Calculated properties

We ran r2SCAN meta-GGA on YMg4Cu [Cmmm] and found that its shear modulus is 25.0 GPa, its Young's modulus is 64.3 GPa, its Poisson ratio is 0.28, its density is 3.14 g/cm³, its hydrostatic bulk modulus is 49.5 GPa and its universal anisotropy index is 4.5.

When Ca2NbO3N [Cmc21] is calculated with r2SCAN meta-GGA, the electron mass (along c) is 0.42 m_e, the electron mass (along b) is 1.2 m_e and the electron mass (along a) is 5.4 m_e.

We ran HSE06 hybrid DFT on D022 NbAl3 (-2% isotropic strain within the (110) plane) and found that its volume is 15.2 Å³/atom.

We ran r2SCAN+rVV10 on SrMg2Sb2 [P-3m1] and found that its mean Bader basin volume (Sr) is 20.9 Å³, its mean Bader basin volume (Mg) is 7.7 Å³ and its mean Bader basin volume (Sb) is 56.9 Å³.

We ran r2SCAN meta-GGA on DyZrNS2 [No. 12] and found that its energy of formation is -2.15 eV/atom.

When Cu vacancy in Cu3SbSe3 [Pnma] (site 4c at 0.21 0.25 0.05, in the growth that favours it most) is calculated with r2SCAN with HSE06 band edges, the formation energy with Fermi level at valence band top (charge 0) is 0.35 eV and the formation energy with Fermi level at valence band top (charge -1) is 0.38 eV.

We ran HSE06 hybrid DFT on the HgZnS2 (30-1) surface [No. 8] (S termination above Hg2Zn2S3, from the bulk band edges) and found that its surface electron affinity is 4.81 eV.

When the Mo3Si4 (103) surface [No. 139] is calculated with r2SCAN meta-GGA, the work function is 4.90 eV.

When Sr2InN [No. 63] is calculated with r2SCAN+rVV10, the computed band gap is 0.00 eV.

When CuTaAl6 [No. 123] is calculated with r2SCAN meta-GGA, the density of states within about 0.2 eV of the Fermi level is 0.498 states/eV per atom.

We ran r2SCAN+rVV10 on B2O3 (01−11) (trigonal boria type) with a Cu (001) overlayer and found that its spacing is 2.31 Å.

We ran HSE06 hybrid DFT on Bi on V's site in tetragonal zircon BiVO4 [I41/amd] (remark: further charges may be stable) and found that its transition level above valence band (+3/+2) is 0.49 eV, its transition level below conduction band (+3/+2) is 3.25 eV, its transition level above valence band (+2/+1) is 0.70 eV, its transition level below conduction band (+2/+1) is 3.04 eV, its transition level above valence band (+1/0) is 0.87 eV and its transition level below conduction band (+1/0) is 2.87 eV.

When Sr2SnO4 [No. 64] (pressurized to 5 GPa) is calculated with r2SCAN meta-GGA, the volume is 14.3 Å³/atom.

When CaY2Zn2 [No. 63] is calculated with r2SCAN meta-GGA, the mean Bader charge (Ca) is 1.28 e, the mean Bader charge (Y) is 0.91 e and the mean Bader charge (Zn) is -1.54 e.

We ran r2SCAN+rVV10 on P4/mmm CoPt(101) on Fd-3m ZrW2(111) and found that its work of separation is 5.31 J/m², its shortest distance across is 2.60 Å and its contact potential is 0.00 eV.

We ran r2SCAN meta-GGA on Sc2Pd2Ag [P4/mbm] and found that its unscreened plasma energy of free electrons is 4.09 eV, its least unscreened plasma energy over polarisations is 3.93 eV, its lowest plasmon is 10.38 eV, its plasmonic quality −ε1/ε2 at 633 nm is 0.34, its sunlight absorbed by an opaque piece is 40 % and its daylight through a 10 nm film is 39 %.

We ran r2SCAN meta-GGA on ScMgNiRh [No. 99] and found that its absorption of a small sphere in water (400 to 700 nm) is 23 μm²/μm³ and its absorption of a small sphere in water (700 to 1350 nm) is 4.7 μm²/μm³.

When Ba35GdGe16O4 [No. 6] is calculated with r2SCANh, the energy of formation is -0.93 eV/atom.

When LaCu4Zn [No. 216] is calculated with r2SCAN meta-GGA, the states at the Fermi level is 0.53 per eV per atom.

We ran r2SCAN meta-GGA on BaLaAuO3 [No. 63] and found that its field gradient Vzz (Ba) is -4.12 ×10²¹ V/m², its field gradient's asymmetry (Ba) is 0.18, its quadrupole coupling size (Ba) is 23.5 MHz, its highest NQR line (Ba) is 11.8 MHz, its field gradient Vzz (La) is 21.8 ×10²¹ V/m² and its field gradient's asymmetry (La) is 0.55.

We ran r2SCAN meta-GGA on Ba2InRuO6 [No. 225] and found that its field gradient Vzz (O) is 9.71 ×10²¹ V/m², its field gradient's asymmetry (O) is 0.00, its quadrupole coupling size (O) is 6.01 MHz and its highest NQR line (O) is 1.80 MHz.

We ran r2SCAN meta-GGA on SmGd3Al4O12 [No. 6] and found that its density is 7.37 g/cm³ and its energy above competing phases is 1 meV/atom.

We ran r2SCAN meta-GGA on K3Hg4 [No. 71] and found that its computed band gap is 0.00 eV.

We ran r2SCAN+rVV10 on Lu2Te3 [No. 70] and found that its energy of formation is -1.55 eV/atom.